hybrid DFT (HSE06) run on cubic yttrium(III) oxide (Ia3̄, cubic), silicon on the yttrium site adjacent to zirconium on the yttrium site finished: net spin moment at charge +3 = 1 Bohr magnetons, net spin moment at charge +2 = 0 Bohr magnetons, net spin moment at charge 0 = 0 Bohr magnetons, net spin moment at charge -1 = 1 Bohr magnetons, net spin moment at charge -2 = 0 Bohr magnetons
DFT (r2SCAN) run on CaLu2O4 (Fd-3m) finished: mean on-site interatomic force constant (IFC) for Ca = 144 N/m, mean on-site interatomic force constant (IFC) for Lu = 254 N/m, mean on-site interatomic force constant (IFC) for O = 165 N/m
hybrid DFT (HSE06) run on In₅GaSb₆ (P1, triclinic), lead on the indium site (site 2 of 3), 1 in 15 (remark: doubtful: it includes the strain energy of another functional's geometry) finished: ΔE_sub = 1.0 eV
r2SCAN+rVV10 run on P63/mmc Ru2B3(10-10) on Fdd2 PtF4(110) finished: smallest cross-interface atomic separation = 1.31 Å, dipole potential step across the interface = -2.98 eV
r2SCAN+rVV10 run on La₆AuSe₅ (C2/m, monoclinic) finished: elastic stiffness C11 = 114 GPa, elastic stiffness C12 = 41.8 GPa, elastic stiffness C13 = 58.0 GPa, elastic stiffness C22 = 115 GPa, elastic stiffness C23 = 57.8 GPa, elastic stiffness C33 = 98.8 GPa
r2SCAN+rVV10 run on CrZr₃S₈ (R3̄m, rhombohedral), at 300 K finished: wavenumber below which vibrational modes carry 50% of the heat current = 35 1/cm, wavenumber below which vibrational modes carry 90% of the heat current = 104 1/cm
hybrid DFT (HSE06) run on CdZnTe₂ (P3m1, trigonal) finished: computed min. direct gap = 1.637 eV
DFT (r2SCAN) run on Sr₃Sc(BO₃)₃ (R3̄, rhombohedral) finished: optical dielectric constant = 3.15, lattice contribution to the permittivity ε_latt = 7.98, refraction index = 1.77, refractive index anisotropy (Δn) = 0.035, below-gap reflectance = 0.078, electronic polarizability = 19.4 Å³ per formula unit
r2SCAN with HSE06 band edges run on Ag₂TeS₃ (Cc, monoclinic), hydrogen in an interstitial position (remark: further charges may be stable) finished: ε(+1/-1) − Ev = 1.36 eV, Ec − ε(+1/-1) = 0.92 eV
r2SCAN+rVV10 run on ε-InSe (P-6m2), at 600 K finished: median phonon MFP for thermal transport = 36 nm, median vg of heat-carrying phonons = 1.6 km s⁻¹, median relaxation time τ of the heat carriers = 19 ps
HSE06 + spin-orbit coupling run on elpasolite cesium silver bismuth chloride, hole carriers finished: Seebeck coefficient at 900 K and a carrier concentration of 1e+18 cm⁻³ = 659 μV/K, Seebeck coefficient at 900 K and a carrier concentration of 1e+19 cm⁻³ = 461 μV/K, Seebeck coefficient at 900 K and a carrier concentration of 1e+20 cm⁻³ = 265 μV/K, Seebeck coefficient at 900 K and a carrier concentration of 1e+21 cm⁻³ = 79 μV/K
r2SCAN shifted to the HSE06 gap run on Ca4PNBr2 (P2/m) finished: computed optical absorption onset relative to Eg = 0.11 eV, energy at which direct absorption first reaches 10 per micrometre = 3.18 eV, absorption coefficient at 589 nm from direct transitions = 0.00 per μm, ideal solar cell efficiency for a 0.5 μm thick absorber with direct absorption only = 15.7 %
DFT (r2SCAN) run on BaPt₄Ga₄ (P4₂/nmc, tetragonal) finished: Vzz at the Ba nucleus = -7.52 ×10²¹ V/m², ηQ(Ba) = 0.00, magnitude of CQ(Ba) = 42.9 MHz, highest Ba NQR frequency = 21.5 MHz, Vzz at the Ga nucleus = 2.35 ×10²¹ V/m², ηQ(Ga) = 0.22
rev-vdW-DF2 run on C7H5Sb (Pc) (remark: doubtful: it includes the strain energy of another functional's geometry) finished: E_form = 0.4 eV per atom
DFT (r2SCAN) run on Cd₃HgS₂Te₂ (P3m1, trigonal), +1% uniaxial strain along [0001] finished: lowest zone-center optical phonon frequency (negative if imaginary) = 19.20 1/cm
DFT (r2SCAN) run on ScIn₃O₃ (P3̄, trigonal) finished: E_form = -2.0 eV per atom
r2SCAN+U+rVV10 run on CaFe₂Cl₈ (C2/c, monoclinic) finished: average QTAIM charge of Ca = 1.61 e, average QTAIM charge of Fe = 1.61 e, average QTAIM charge of Cl = -0.60 e
DFT (r2SCAN) run on SrCu₂GeP (I4mm, tetragonal) finished: 450 nm reflectance = 41 %, 550 nm reflectance = 39 %, 633 nm reflectance = 41 %, 650 nm reflectance = 42 %
DFT (r2SCAN) run on Mn4CuGaC2 (P-6m2) finished: Fermi-level DOS projected onto Mn 3d orbitals (per eV per Mn atom) = 0.33, Fermi-level DOS projected onto Cu 3d orbitals (per eV per Cu atom) = 0.10, Fermi-level DOS projected onto Ga 4s orbitals (per eV per Ga atom) = 0.008, Fermi-level DOS projected onto Ga 4p orbitals (per eV per Ga atom) = 0.10, Fermi-level DOS projected onto C 2p orbitals (per eV per C atom) = 0.039
DFT (r2SCAN) run on Rb₂PtH₄ (P4₂/mnm, tetragonal) finished: √⟨u_c²⟩ of Rb at 298 K = 0.178 Å, u_rms,⊥c(Rb, 298 K) = 0.166 Å, √⟨u_c²⟩ of Pt at 298 K = 0.152 Å, u_rms,⊥c(Pt, 298 K) = 0.141 Å, √⟨u_c²⟩ of H at 298 K = 0.202 Å, u_rms,⊥c(H, 298 K) = 0.222 Å
DFT (r2SCAN) run on W₂RuIr (Pmma, orthorhombic) finished: Vzz at the Ru nucleus = -0.50 ×10²¹ V/m², magnitude of CQ(Ru) = 5.54 MHz, highest Ru NQR frequency = 1.59 MHz
DFT (r2SCAN) run on Sc2Ti4O11 (Cc) finished: V/N = 11 A^3/atom
DFT (r2SCAN) run on pyrochlore Tm₂Ru₂O₇, at 600 K finished: median phonon MFP for thermal transport = 33 nm, median vg of heat-carrying phonons = 3.1 km s⁻¹, median relaxation time τ of the heat carriers = 9.1 ps
DFT (r2SCAN) run on Au₂GaSn (Pmmn, orthorhombic), 119Sn Mössbauer spectrum finished: Sn isomer shift δ (vs. CaSnO₃ or SnO₂) = 2.34 mm/s, Sn quadrupole splitting = 0.16 mm/s, Vzz at the Sn nucleus = -1.79 ×10²¹ V/m², ηQ(Sn) = 0.81